[r2SCAN meta-GGA] Sc8CN3S3 in R-3m: reflectance (450 nm) = 24 %, reflectance (550 nm) = 26 %, reflectance (633 nm) = 23 %, reflectance (650 nm) = 25 %